| compound | symmetry | case | functional | remark | result | measured |
|---|---|---|---|---|---|---|
| open-framework Si (Si24) | Cmcm | Al on Si's site, site 8f at 0 0.43 0.16 | DD-RSH-CAM | - | E(0/1-) - E<sub>VBM</sub> 0.03 eV; E<sub>CBM</sub> - E(0/1-) 0.97 eV | Si (Fd-3m): defect level above the valence band = 0.072 eV (for Al, acceptor), defect level above the valence band = 0.072 eV (for Al, shallow acceptor) |
| kesterite-type Cu<sub>2</sub>ZnGeTe<sub>4</sub> | - | gadolinium incorporated on the copper sublattice (Gd<sub>Cu</sub>), site 2c at 0 0.5 0.25 | r²SCAN+rVV10 with HSE06 band edges | further charges may be stable; 4f levels left out | E(2+/0) - E<sub>VBM</sub> 0.12 eV; E<sub>CBM</sub> - E(2+/0) 0.43 eV | - |
| Ca<sub>2</sub>Zr<sub>3</sub>O<sub>8</sub> (calcium zirconium oxide) | C2/m | nitrogen incorporated on the oxygen sublattice (N<sub>O</sub>), site 4i at 0.1 0 0.41 | HSE06 | - | E(3+/2+) - E<sub>VBM</sub> 0.44 eV; E<sub>CBM</sub> - E(3+/2+) 4.95 eV; E(2+/1+) - E<sub>VBM</sub> 1.22 eV; E<sub>CBM</sub> - E(2+/1+) 4.18 eV; E(1+/0) - E<sub>VBM</sub> 1.27 eV; E<sub>CBM</sub> - E(1+/0) 4.13 eV | - |
| BaGaSnH (barium gallium tin hydride) | P3m1 | potassium incorporated on the barium sublattice (K<sub>Ba</sub>) | r²SCAN with HSE06 band edges | - | E(0/1-) - E<sub>VBM</sub> 0.01 eV; E<sub>CBM</sub> - E(0/1-) 0.81 eV | - |
| Sr<sub>3</sub>In<sub>2</sub>P<sub>4</sub> (strontium indium phosphide) | Pnnm | indium on the strontium site (In<sub>Sr</sub>), site 2a at 0 0 0 | DD-RSH-CAM | further charges may be stable | E(1+/0) - E<sub>VBM</sub> 1.07 eV; E<sub>CBM</sub> - E(1+/0) 0.37 eV; E(0/1-) - E<sub>VBM</sub> 1.26 eV; E<sub>CBM</sub> - E(0/1-) 0.18 eV | - |
| Ca<sub>3</sub>SbBO<sub>3</sub> | P6<sub>3</sub>/mmc | oxygen on the antimony site (O<sub>Sb</sub>) | r²SCAN with HSE06 band edges | - | E(1+/0) - E<sub>VBM</sub> 1.39 eV; E<sub>CBM</sub> - E(1+/0) 1.51 eV; E(0/1-) - E<sub>VBM</sub> 2.22 eV; E<sub>CBM</sub> - E(0/1-) 0.68 eV | - |
| MgZn<sub>2</sub>N<sub>2</sub> (magnesium zinc nitride) | P-3m1 | magnesium monovacancy (V<sub>Mg</sub>) | HSE06 | further charges may be stable | E(0/1-) - E<sub>VBM</sub> 0.01 eV; E<sub>CBM</sub> - E(0/1-) 1.44 eV; E(1-/2-) - E<sub>VBM</sub> 0.06 eV; E<sub>CBM</sub> - E(1-/2-) 1.39 eV | - |
| AgCuInGaTe<sub>4</sub> | I-4 | tellurium monovacancy (V<sub>Te</sub>) | DD-RSH-CAM | - | E(2+/0) - E<sub>VBM</sub> 0.12 eV; E<sub>CBM</sub> - E(2+/0) 1.28 eV; E(0/1-) - E<sub>VBM</sub> 0.91 eV; E<sub>CBM</sub> - E(0/1-) 0.49 eV; E(1-/2-) - E<sub>VBM</sub> 1.14 eV; E<sub>CBM</sub> - E(1-/2-) 0.26 eV | - |
| NbO(AsO<sub>4</sub>) | P4/n | praseodymium incorporated on the niobium sublattice (Pr<sub>Nb</sub>) | r²SCAN with HSE06 band edges | 4f levels left out | E(1-/2-) - E<sub>VBM</sub> 1.97 eV; E<sub>CBM</sub> - E(1-/2-) 2.87 eV | - |
| ordered Sn<sub>0.75</sub>Ge<sub>0.25</sub>Se | Pm | iodine incorporated on the selenium sublattice (I<sub>Se</sub>), site 1a at 0.4 0 0.25 | DD-RSH-CAM | - | E(1+/0) - E<sub>VBM</sub> 0.87 eV; E<sub>CBM</sub> - E(1+/0) 0.00 eV | - |
| ordered Hg<sub>0.5</sub>Zn<sub>0.5</sub>S | P-4m2 | zinc on the mercury site (Zn<sub>Hg</sub>) | DD-RSH-CAM | further charges may be stable | E(2+/0) - E<sub>VBM</sub> 0.01 eV; E<sub>CBM</sub> - E(2+/0) 1.90 eV | - |
| O-Al-Hf glass (25 at.% Al and 12.5 at.% Hf, balance O) | - | copper at an interstitial site (Cu<sub>i</sub>), mean over sites | HSE06 | this method failed its lab check; a learned potential made the glass; the carrier often lies away from the defect | E(3+/2+) - E<sub>VBM</sub> 0.19 eV; E<sub>CBM</sub> - E(3+/2+) 5.54 eV; E(1+/0) - E<sub>VBM</sub> 4.94 eV; E<sub>CBM</sub> - E(1+/0) 0.79 eV; E(0/1-) - E<sub>VBM</sub> 4.53 eV; E<sub>CBM</sub> - E(0/1-) 1.20 eV | - |
| C<sub>6</sub>H<sub>4</sub>CsNO<sub>3</sub> | P2<sub>1</sub>/c | hydrogen monovacancy (V<sub>H</sub>), site 4e at 0.43 0.12 0.7 | HSE06 | - | E(1+/0) - E<sub>VBM</sub> 1.28 eV; E<sub>CBM</sub> - E(1+/0) 2.50 eV; E(0/1-) - E<sub>VBM</sub> 2.93 eV; E<sub>CBM</sub> - E(0/1-) 0.85 eV | - |
| monoclinic Hg2Ge2AsP3 | No. 5 | substitutional O impurity at the P site, site 4c at 0.25 0.24 0.28 | HSE06 | - | E(1+/0) - E<sub>VBM</sub> 0.49 eV; E<sub>CBM</sub> - E(1+/0) 0.00 eV | - |
| MgGeTeO6 | P-31c | O vacancy | DD-RSH-CAM | further charges may be stable | E(2+/1+) - E<sub>VBM</sub> 3.22 eV; E<sub>CBM</sub> - E(2+/1+) 3.37 eV; E(1+/0) - E<sub>VBM</sub> 3.56 eV; E<sub>CBM</sub> - E(1+/0) 3.02 eV | - |
| α-gallium nitride | - | iron incorporated on the gallium sublattice next to carbon incorporated on the gallium sublattice (Fe<sub>Ga</sub>–C<sub>Ga</sub>) | HSE06 | - | E(2+/1+) - E<sub>VBM</sub> 0.31 eV; E<sub>CBM</sub> - E(2+/1+) 2.89 eV; E(1+/0) - E<sub>VBM</sub> 2.03 eV; E<sub>CBM</sub> - E(1+/0) 1.17 eV | - |